1. a-B18Fe75Ta7: r²SCAN (remark: a learned potential made the glass) specific heat capacity in the harmonic approximation at 500 K 0.415 J/g·K, specific heat capacity in the harmonic approximation at 600 K 0.421 J/g·K
2. non-crystalline Hf0.62Nb0.38O2.19: r2SCAN+rVV10 (remark: a learned potential made the glass) specific heat capacity in the harmonic approximation at 100 K 0.136 J/g·K, specific heat capacity in the harmonic approximation at 150 K 0.204 J/g·K, specific heat capacity in the harmonic approximation at 200 K 0.258 J/g·K, specific heat capacity in the harmonic approximation at 250 K 0.299 J/g·K, specific heat capacity in the harmonic approximation at room temperature 0.329 J/g·K, specific heat capacity in the harmonic approximation at 400 K 0.368 J/g·K
3. amorphous Si76Ba14Al10 oxynitride with 16% N: r2SCAN+rVV10 (remark: a learned potential made the glass) specific heat capacity in the harmonic approximation at 500 K 0.770 J/g·K, specific heat capacity in the harmonic approximation at 600 K 0.818 J/g·K
4. amorphous Ta16Zr15La5Te64 oxide: r2SCAN+rVV10 (remark: a learned potential made the glass) specific heat capacity in the harmonic approximation at 500 K 0.417 J/g·K, specific heat capacity in the harmonic approximation at 600 K 0.430 J/g·K
5. non-crystalline Sc0.36Al0.35Hf0.29O1.645: r2SCAN+rVV10 (remark: a learned potential made the glass) specific heat capacity in the harmonic approximation at 100 K 0.162 J/g·K, specific heat capacity in the harmonic approximation at 150 K 0.262 J/g·K, specific heat capacity in the harmonic approximation at 200 K 0.345 J/g·K, specific heat capacity in the harmonic approximation at 250 K 0.409 J/g·K, specific heat capacity in the harmonic approximation at room temperature 0.457 J/g·K, specific heat capacity in the harmonic approximation at 400 K 0.520 J/g·K
6. a-Co77P10Si13: r²SCAN (remark: a learned potential made the glass) specific heat capacity in the harmonic approximation at 500 K 0.460 J/g·K, specific heat capacity in the harmonic approximation at 600 K 0.466 J/g·K
7. amorphous Sn63In29Ga8 oxide: r2SCAN+rVV10 (remark: a learned potential made the glass) specific heat capacity in the harmonic approximation at 500 K 0.440 J/g·K, specific heat capacity in the harmonic approximation at 600 K 0.455 J/g·K
8. non-crystalline Ta0.58Pb0.31Al0.11O1.925: r2SCAN+rVV10 (remark: a learned potential made the glass) specific heat capacity in the harmonic approximation at 100 K 0.133 J/g·K, specific heat capacity in the harmonic approximation at 150 K 0.183 J/g·K, specific heat capacity in the harmonic approximation at 200 K 0.222 J/g·K, specific heat capacity in the harmonic approximation at 250 K 0.251 J/g·K, specific heat capacity in the harmonic approximation at room temperature 0.273 J/g·K, specific heat capacity in the harmonic approximation at 400 K 0.302 J/g·K